Computed values

Crystal	Symmetry	System	Method	Remark	Result
CdSb2F8	C2/m	-	r2SCAN+rVV10	-	electron mass within layers 1.1 m_e; electron density of states mass 2.6 m_e; effective density of conduction states at 300 K 1e+20 per cm³; distance to the next conduction band 1.25 eV; hole mass 2.9 m_e; hole mass within layers 2.4 m_e
ScCu2O4	C2/c	-	r2SCAN meta-GGA	doubtful: the cells may differ in a second way, such as a distortion that only some of them made, so their differences needn't come from the stated change	density of states within about 0.4 eV of the Fermi level 0.254 states/eV per atom
Pt (100)/TiP2S6 (100) Schottky contact, coincidence cell 2	-	-	r2SCAN+rVV10 with HSE06 band edges	this method failed a lab check: a barrier's change between two metals on one substrate	electron barrier 0.627 eV; hole barrier 1.70 eV
Ba3Bi4	Fdd2	-	r2SCAN+rVV10	-	electron density of states mass 0.24 m_e; effective density of conduction states at 300 K 3e+18 per cm³; distance to the next conduction band 0.23 eV; hole mass 1.1 m_e; hole density of states mass 3.8 m_e; effective density of valence states at 300 K 1.9e+20 per cm³
ordered Ga0.4In0.6N	C2/m	-	PBE0	-	theoretical band gap 2.26 eV
CsCeP2S6	P21/c	-	r2SCAN+rVV10	-	other spins edge below the valence band top 0.01 eV; other spins edge above the conduction band bottom 0.04 eV
NbPt3S8	P-3m1	+3.6% biaxial strain in the (0001) plane, other dimensions held	DFT-LDA	-	theoretical band gap 0.00 eV
P-Cu2WS4	-	-	r2SCAN + SOC	-	undoped Seebeck coefficient (a, 900 K) 192 μV/K; undoped Seebeck coefficient (c, 900 K) -261 μV/K
Sr3Ni6Sb4As2	Immm	-	r2SCAN meta-GGA	-	energy of formation -0.62 eV/atom
ScMoO4F	C2/m	-	r2SCAN meta-GGA	-	mean phonon frequency (Sc) 280 cm-1; mean phonon frequency (Mo) 303 cm-1; mean phonon frequency (O) 426 cm-1; mean phonon frequency (F) 292 cm-1
Ta4AlC3 MAX phase	-	-	HSEsol	-	elastic constant C33 472 GPa; elastic constant C44 157 GPa; elastic constant C66 184 GPa
YS2	Pnma	-	r2SCAN meta-GGA	-	field gradient Vzz (Y) -3.82 ×10²¹ V/m²; field gradient's asymmetry (Y) 0.95